We ran r2SCAN meta-GGA on mercury beryllium telluride (HgBe$_2$Te$_3$) (space group Imm2) and found that its enthalpy of formation is -0.3 eV/atom.
When molybdenum germanide (MoGe$_2$) (space group P6$_2$22) (spin polarization neglected) is calculated with r2SCAN meta-GGA, the enthalpy of formation is -0.1 eV/atom.
When ZnSb$_4$(NH$_3$)$_6$S$_7$ (space group P$\bar{1}$) is calculated with r²SCAN+rVV10, the enthalpy of formation is -0.4 eV/atom.
When Sc3ZnN (space group Imma) is calculated with r2SCAN meta-GGA, the enthalpy of formation is -1.1 eV/atom.
We ran DFT (PBEsol) on Ag$_2$CdGeTe$_3$S (space group Cm) (Cm ordered phase, 50% dissimilar pairs) and found that its enthalpy of formation is -0.2 eV/atom.
When strontium ruthenium zinc nitride (Sr$_2$RuZnN) (space group P4/mmm) is calculated with r2SCAN meta-GGA, the enthalpy of formation is -0.4 eV/atom.
When Tl2AuSn3S8 (space group R3m) is calculated with r²SCAN+rVV10, the enthalpy of formation is -0.3 eV/atom.
We ran MACE-MPA-0 (machine-learned potential) on barium tin sulfide (BaSnS$_3$) (space group Pnma) and found that its enthalpy of formation is -1.1 eV/atom.
We ran r2SCAN meta-GGA on HfZrCuAgSn$_4$ (space group Pm) (2/2 SL) and found that its enthalpy of formation is -0.2 eV/atom.
We ran MS-PBEl on the Zr-Al compound Zr$_5$Al (space group Cmmm) and found that its enthalpy of formation is -0.2 eV/atom.
We ran r2SCAN meta-GGA on Sn$_3$As$_2$Se$_3$Te$_3$ (space group C2/m) and found that its enthalpy of formation is -0.1 eV/atom.
When the Pd-Sn compound Pd$_7$Sn (space group Fm$\bar{3}$m) is calculated with DFT-LDA, the enthalpy of formation is -0.3 eV/atom.
We ran HSEsol on Zn$_4$Si$_{10}$O$_{23}$F$_2$ (space group C2) and found that its enthalpy of formation is -2.7 eV/atom.
We ran DFT (PBEsol) on Bi$_6$Cu$_3$S$_{10}$I (space group Pnma) and found that its enthalpy of formation is -0.4 eV/atom.
When ordered Cd$_{0.5}$Hg$_{0.5}$Se (space group R$\bar{3}$m) is calculated with PET-OMAD-S (machine-learned potential), the enthalpy of formation is -0.3 eV/atom.
We ran HSE06 hybrid DFT on francium sodium phosphide (FrNa$_2$P) (space group Pmmn) and found that its enthalpy of formation is -0.3 eV/atom.
When the Ru-Cu compound RuCu$_{11}$ (space group C2/m) is calculated with r2SCAN meta-GGA, the enthalpy of formation is 0.1 eV/atom.
We ran DFT-LDA on Al$_2$BP$_2$As (space group P3m1) (remark: doubtful: it includes the strain energy of another functional's geometry) and found that its enthalpy of formation is -0.3 eV/atom.
We ran DFT (PBEsol) on lithium gallium manganese oxide (LiGaMn$_2$O$_6$) (space group R3) (ferromagnetic configuration) and found that its enthalpy of formation is -1.9 eV/atom.
When Sr3Rh2Zn4 (space group C2/m) is calculated with r2SCAN meta-GGA, the enthalpy of formation is -0.3 eV/atom.
We ran r2SCAN meta-GGA on the Ba-Ag-Au-Zn compound Ba$_2$Ag$_4$AuZn$_3$ (space group P$\bar{4}$m2) and found that its enthalpy of formation is -0.2 eV/atom.
We ran SCAN on barium bismuth indium sulfide (Ba$_2$BiInS$_5$) (space group Cmc2$_1$) and found that its enthalpy of formation is -1.5 eV/atom.
We ran r2SCAN meta-GGA on the Nb-Mn-Zn compound Nb$_3$Mn$_2$Zn (space group P4/mmm) and found that its enthalpy of formation is 0.0 eV/atom.
When the Ta-Ni-Al compound TaNi$_6$Al (space group P4/mmm) is calculated with r2SCAN meta-GGA, the enthalpy of formation is -0.4 eV/atom.
We ran PET-OMat-S (machine-learned potential) on Cs2SnCd2Te4 (space group C2/m) and found that its enthalpy of formation is -0.7 eV/atom.
When SrZnSn2 (space group Cmcm) is calculated with MS-PBEl (remark: doubtful: it includes the strain energy of another functional's geometry), the enthalpy of formation is -0.4 eV/atom.
We ran vdW-DF on Sr3Mg2P4 (space group C2/m) (remark: doubtful: it includes the strain energy of another functional's geometry) and found that its enthalpy of formation is -1.1 eV/atom.
When Sr2PdCu3Sb4 (space group P-4m2) is calculated with r2SCAN meta-GGA, the enthalpy of formation is -0.6 eV/atom.
When potassium copper iron sulfide (KCuFeS$_2$) (space group I$\bar{4}$m2) is calculated with r2SCAN meta-GGA, the enthalpy of formation is -0.8 eV/atom.
When CaCo3Ga2 (space group P6/mmm) is calculated with r2SCAN meta-GGA, the enthalpy of formation is -0.2 eV/atom.
When CaLi$_2$SiSTe$_3$ (space group Cm) is calculated with DFT (PBEsol), the enthalpy of formation is -0.9 eV/atom.
We ran r2SCAN meta-GGA on scandium ruthenium silicide (ScRuSi$_2$) (space group Pnma) and found that its enthalpy of formation is -0.8 eV/atom.